First-principles data

Within PET-MAD-S 1.6+D3(BJ) (machine-learned potential), Cs2AgCuBr6 (I4/mmm) is found to have a volume of the unit cell of 614.5 Å³, a number of atoms in the cell of 20 and a volume per atom of 30.72 Å³.

Within r2SCAN meta-GGA, InMg2AgS4 (I-42m, no. 121) is found to have a volume of the unit cell of 377.6 Å³ and a number of atoms in the cell of 16.

LiTi6As2 (P-62m, no. 189) was studied in r2SCAN meta-GGA, where its volume of the unit cell equals 142.2 Å³ and its number of formula units Z equals 1.

zincblende cadmium telluride (F-43m, no. 216) was studied in PET-OMat-S (machine-learned potential), where its volume of the unit cell equals 291.1 Å³ and its number of atoms in the cell equals 8.

Na4Br3F (Pm-3m, no. 221) was studied in PET-MAD-S 1.6 (machine-learned potential), where its volume of the unit cell equals 189.1 Å³ and its number of formula units Z equals 1.

Hg4CdTe5 (I-4m2, no. 119) was studied in rev-vdW-DF2, where its volume of the unit cell (20 atoms) equals 738.6 Å³.

Within optB88-vdW, TaSSe (P-6m2, no. 187) is found to have a volume of the unit cell (6 atoms) of 127.5 Å³.

LiTi2C (R-3m) was studied in PET-OMat-S (machine-learned potential), where its volume of the unit cell (hexagonal axes) equals 183.4 Å³ and its number of formula units Z equals 3.

Within r2SCAN+rVV10, NaGa4I5 (I4/m) is found to have a volume of the unit cell of 683.4 Å³ and a number of atoms in the cell of 20.

Within r2SCAN+U, BiZnVO5 (P21/c) is found to have a volume of the unit cell of 446.7 Å³, a number of atoms in the cell of 32 and a volume per atom of 13.96 Å³.

Within MACE-MPA-0 (machine-learned potential), CuCe2O4 (Cmce, no. 64) is found to have a volume of the unit cell (28 atoms) of 384.8 Å³.

Within r2SCANh, GeSi11C12 (P31m) is found to have a volume of the unit cell of 249.6 Å³ and a number of formula units Z of 1.